{"formula": "Sb₂OF₈", "sg": "#12", "xc": "r²SCAN+rVV10", "O NQCC (absolute value) [MHz]": 11.1, "max. NQR freq. (O) [MHz]": 3.31}
{"formula": "Sr₂Mg₁₅In₂", "sg": "#166", "xc": "r²SCAN", "In NQCC (absolute value) [MHz]": 49.2, "max. NQR freq. (In) [MHz]": 8.19}
{"formula": "In₆Ga₂Bi", "sg": "#12", "xc": "r²SCAN", "Bi NQCC (absolute value) [MHz]": 307, "max. NQR freq. (Bi) [MHz]": 47.8}
{"formula": "Cs2Na2USe4", "sg": "C2/m", "xc": "r²SCAN+rVV10", "Na NQCC (absolute value) [MHz]": 0.987, "max. NQR freq. (Na) [MHz]": 0.494}
{"formula": "KCoTaSe3", "sg": "P21/m", "xc": "r²SCAN", "Co NQCC (absolute value) [MHz]": 56.8, "max. NQR freq. (Co) [MHz]": 11.4, "main component V_zz of the EFG tensor at Ta [×10²¹ V/m²]": -12.4, "asymmetry parameter η of the Ta EFG tensor": 0.21, "Ta NQCC (absolute value) [MHz]": 954, "max. NQR freq. (Ta) [MHz]": 204}
{"formula": "Ti₃Ni₃Pd", "sg": "#176", "xc": "r²SCAN", "Ni NQCC (absolute value) [MHz]": 23.5, "max. NQR freq. (Ni) [MHz]": 12.1, "main component V_zz of the EFG tensor at Pd [×10²¹ V/m²]": -4.83, "asymmetry parameter η of the Pd EFG tensor": 0.00, "Pd NQCC (absolute value) [MHz]": 77.1, "max. NQR freq. (Pd) [MHz]": 23.1}
{"formula": "ZrMnAs", "sg": "#189", "xc": "r²SCAN", "Mn NQCC (absolute value) [MHz]": 12.3, "max. NQR freq. (Mn) [MHz]": 3.44}
{"formula": "NaVTeO₅", "sg": "#14", "xc": "r²SCAN", "V NQCC (absolute value) [MHz]": 3.33, "max. NQR freq. (V) [MHz]": 0.660, "main component V_zz of the EFG tensor at Te [×10²¹ V/m²]": -47.7, "asymmetry parameter η of the Te EFG tensor": 0.26}
{"formula": "CaTiWO₆", "sg": "#163", "xc": "r²SCAN", "Ti NQCC (absolute value) [MHz]": 0.846, "max. NQR freq. (Ti) [MHz]": 0.181, "main component V_zz of the EFG tensor at W [×10²¹ V/m²]": 4.37, "asymmetry parameter η of the W EFG tensor": 0.00, "main component V_zz of the EFG tensor at O [×10²¹ V/m²]": 0.79, "asymmetry parameter η of the O EFG tensor": 0.92}
{"formula": "BaNpTcO₆", "sg": "#149", "xc": "r²SCAN+U", "Tc NQCC (absolute value) [MHz]": 1.26, "max. NQR freq. (Tc) [MHz]": 0.210, "main component V_zz of the EFG tensor at O [×10²¹ V/m²]": 3.90, "asymmetry parameter η of the O EFG tensor": 0.94, "O NQCC (absolute value) [MHz]": 2.41, "max. NQR freq. (O) [MHz]": 0.644}
{"formula": "KSrInTe₃", "sg": "#63", "xc": "r²SCAN+rVV10", "Sr NQCC (absolute value) [MHz]": 24.4, "max. NQR freq. (Sr) [MHz]": 4.04, "main component V_zz of the EFG tensor at In [×10²¹ V/m²]": -11.2, "asymmetry parameter η of the In EFG tensor": 0.51, "In NQCC (absolute value) [MHz]": 209, "max. NQR freq. (In) [MHz]": 34.1}
{"formula": "La₅NiZn₂", "sg": "#55", "xc": "r²SCAN", "Zn NQCC (absolute value) [MHz]": 9.02, "max. NQR freq. (Zn) [MHz]": 2.71}
{"formula": "LiBi(BO₃)₂", "sg": "#148", "xc": "r²SCAN", "Bi NQCC (absolute value) [MHz]": 22.0, "max. NQR freq. (Bi) [MHz]": 3.67, "main component V_zz of the EFG tensor at B [×10²¹ V/m²]": 3.15, "asymmetry parameter η of the B EFG tensor": 0.00, "B NQCC (absolute value) [MHz]": 3.09, "max. NQR freq. (B) [MHz]": 1.54}
{"formula": "C₁₆H₁₂BrNO₅S", "sg": "#2", "xc": "r²SCAN+rVV10", "S NQCC (absolute value) [MHz]": 10.5, "max. NQR freq. (S) [MHz]": 5.26, "main component V_zz of the EFG tensor at Br [×10²¹ V/m²]": 75.8, "asymmetry parameter η of the Br EFG tensor": 0.08, "Br NQCC (absolute value) [MHz]": 565, "max. NQR freq. (Br) [MHz]": 283}
{"formula": "MnPdPtZn", "sg": "#119", "xc": "r²SCAN", "Pd NQCC (absolute value) [MHz]": 91.6, "max. NQR freq. (Pd) [MHz]": 27.5, "main component V_zz of the EFG tensor at Zn [×10²¹ V/m²]": -1.18, "asymmetry parameter η of the Zn EFG tensor": 0.00, "Zn NQCC (absolute value) [MHz]": 3.49, "max. NQR freq. (Zn) [MHz]": 1.05}
{"formula": "KTaCl6", "sg": "C2/c", "xc": "r²SCAN+rVV10", "Ta NQCC (absolute value) [MHz]": 30.3, "max. NQR freq. (Ta) [MHz]": 5.97}